Computed values

PBEsol+DMFT run on V2PtS2Se4 in P3m1 finished: max. long-lived d moment (PM state) = 1.081 Bohr magnetons, maximum short-time (τ = 0) d-shell moment = 2.033 Bohr magnetons, quasi-particle mass in units of the bare band mass = 1.898
PBEsol+DMFT run on CoFe2 in P-6m2, no. 187 finished: max. long-lived d moment (PM state) = 0.702 Bohr magnetons, maximum short-time (τ = 0) d-shell moment = 1.951 Bohr magnetons